## triclinic In2GaAlSiTe4 in P1
r²SCAN+rVV10 results
unit cell volume (9 atoms): 281.9 Å³
volume per atom: 31.32 Å³

## cubic LiAuSn in F-43m
r²SCAN results
cell volume V (Z = 4): 253.7 Å³

## tetragonal Pb2SeS in P4/mmm
PBE results
unit cell volume: 114.5 Å³
number of formula units Z: 1
volume per atom: 28.62 Å³

## cubic RhSn in Pm-3m
MS2 results
unit-cell volume: 33.39 Å³
number of formula units Z: 1

## wolframite-type scandium tantalate
r²SCAN results
cell volume (12 atoms): 139.7 Å³

## trigonal CdMgSSe in P3m1
PBEsol results
cell volume V: 304.4 Å³
number of formula units Z: 3

## tetragonal Zn2Cd3Te5 in I-4m2
PET-OMat-S (machine-learned potential) results
conventional cell volume: 670.3 Å³
number of formula units Z: 2

## Pt3Ga in P4/mbm
PBE results
volume of the unit cell (16 atoms): 245.6 Å³
volume per atom: 15.35 Å³

## rhombohedral Li2TaNbS6 in R-3
SevenNet-l3i5 (machine-learned potential) results
unit cell volume (hexagonal axes): 572.5 Å³
number of formula units Z: 3

## Na8Sb2Se in Immm
r²SCAN+rVV10 results
conventional cell volume (Z = 2): 577.7 Å³

## tetragonal Li2MgNb2O7 in I4/mmm
PBE results
unit-cell volume (Z = 2): 283.0 Å³

## monoclinic ordered Ta0.5Nb0.5P in Pc
PBEsol results
cell volume V: 124.1 Å³
number of atoms in the cell: 8

## hexagonal Hf2ZnN in P6_3/mmc
AM05 results
volume of the unit cell (8 atoms): 121.5 Å³
volume per atom: 15.19 Å³

## trigonal antimony telluride in P-3m1
optB86b-vdW results
unit cell volume: 167.0 Å³
number of atoms in the cell: 5

## triclinic Cu2C3Se3 in P-1
r²SCAN results
unit cell volume (16 atoms): 267.2 Å³
volume per atom: 16.70 Å³

## orthorhombic Nb3TiO8 in Cmmm
r²SCAN results
unit cell volume (Z = 2): 275.0 Å³

## tetragonal CuSc2ZrO in P4/mmm
MS2 results
volume of the conventional unit cell (Z = 1): 81.14 Å³

## rhombohedral InAl3BN5 in R3m
PBEsol results
unit cell volume (hexagonal axes, Z = 3): 315.3 Å³

## tetragonal MnCoNi6 in P4/mmm
r²SCAN results
unit cell volume (8 atoms): 87.20 Å³

## tetragonal Li2BaNb2O7 in I4/mmm
r²SCAN results
volume of the conventional unit cell: 286.9 Å³
number of formula units Z: 2

## chalcopyrite CuBSe2
HISS+SOC results
unit cell volume (Z = 4): 268.8 Å³

## monoclinic BiTeSe in C2/m
r²SCAN+D4 results
unit cell volume (Z = 4): 399.1 Å³
volume per atom: 33.26 Å³

## tetragonal Mg2GdAg in I4/mmm
PBEsol results
cell volume V (Z = 2): 170.8 Å³
volume per atom: 21.35 Å³

## monoclinic VRuRh4 in P2/m
PBEsol results
cell volume: 79.98 Å³
number of atoms in the cell: 6
volume per atom: 13.33 Å³

## rhombohedral magnesium cyanamide in R-3m
HSE06 results
conventional cell volume (hexagonal axes): 130.9 Å³
number of atoms in the cell: 12

## trigonal Nb4Mo2C3 in P3m1
r²SCAN results
unit-cell volume (9 atoms): 121.9 Å³
volume per atom: 13.54 Å³

## hexagonal FrLuTe2 in P6_3/mmc
r²SCANh results
unit-cell volume (8 atoms): 313.5 Å³

## orthorhombic WSi2O6 in C222
PBEsol results
volume of the unit cell: 274.6 Å³
number of atoms in the cell: 18

## tetragonal Mn3CoGa4 in P4/mmm
r²SCAN results
remark: doubtful
cell volume V (Z = 1): 107.7 Å³

## monoclinic HgCd2TeSe2 in Cm
PBEsol results
volume of the conventional unit cell: 363.8 Å³
number of formula units Z: 2

## Mg2CuO3 in P-3m1
MACE-MPA-0 (machine-learned potential) results
volume of the unit cell: 58.40 Å³
number of formula units Z: 1

## monoclinic Mn3RuGaSb5 in P2_1/c
r²SCAN+rVV10 results
conventional cell volume (80 atoms): 1669 Å³
volume per atom: 20.86 Å³